Computed values

Crystal & Theory & Mean phonon frequency (Y) [cm-1] & Mean phonon frequency (Si) [cm-1] \\
\hline
Mn5Si3-type Si$_{3}$Y$_{5}$ & DFT (r2SCAN) & 130 & 233 \\